Simulation summary

According to r²SCAN with HSE06 band edges, a C-on-Sb substitution (C(Sb)) in α-MgAgSb (at the defect's most favorable μ limit) has a formation energy with Fermi level at valence band top (charge 0) of 4.08 eV and a formation energy with Fermi level at valence band top (charge -1) of 4.08 eV.
According to DFT (r2SCAN), Hf6InAl in P4/mmm has a states at Fermi level with spin-orbit coupling of 0.76 per eV per atom.
At the r²SCAN+rVV10 level, P6/mmm TaB2(10-12) on I4/mmm Bi2O2Se(101) shows a shortest distance across of 1.84 Å.
According to r²SCAN+U, triclinic Ag1 Mn1 O8 P2 in P-1, No. 2 has a magnetisation of 0.15 T.